| Formula | Space group | System | Theory | Result |
|---|---|---|---|---|
| NiNbGe2 | P4/nmm | (101) surface, 10.1 Å film | GGA-PBEsol | density of states within about 0.2 eV of the Fermi energy 0.778 states/eV per atom; highest spin magnetic moment among all atomic sites 0.000 μ_B |
| tetragonal Au5InGe | No. 123 | - | r²SCAN | enthalpy of formation -0.02 eV/atom |